Simulation summary

hexagonal Ca<sub>5</sub>V<sub>3</sub>O<sub>12</sub>F (calcium vanadate fluoride) (P6<sub>3</sub>/m) | DFT-HSE06 | computed least direct gap: 5.58 eV | computed band gap with spin-orbit coupling: 5.55 eV